Computed values

Within DFT (r2SCAN), ordered Zn0.4Hg0.6Se0.4Te0.6 (space group Cm) is found to have a ΔE_mix vs. Imm2 Zn5Se2Te3 and Imm2 Hg5Se2Te3 of 7.032 meV/atom.